Simulation summary

lithium monoboride (LiB) [P6$_3$/mmc, no. 194]; r2SCAN+rVV10; bulk modulus B$_0$ 73 GPa [lab value: bulk modulus 48 GPa]
Cd$_2$SeTe$_2$Zn [I-4m2, no. 119]; WC; m$_h$* (harmonic average over directions) 0.134 m₀